DFT results

Q: What does r2SCAN give for K2GdIrO6 (Fm-3m)?
A: The Bader volume averaged over K sites is 17.4 Å3, the Bader volume averaged over Gd sites is 14.2 Å3, the Bader volume averaged over Ir sites is 9.9 Å3 and the Bader volume averaged over O sites is 14.0 Å3.